First-principles data

O vacancy in amorphous ZrO2 (mean over sites) was studied in HSE06 (remark: this method missed its lab check; a learned potential made the glass; only 2 of 12 sites gave a value), where its vertical level above valence band (charge 0 to -1) equals 5.39 eV, its vertical level below conduction band (charge 0 to -1) equals -0.11 eV, its vertical level above valence band (charge -1 to -2) equals 5.36 eV and its vertical level below conduction band (charge -1 to -2) equals -0.15 eV.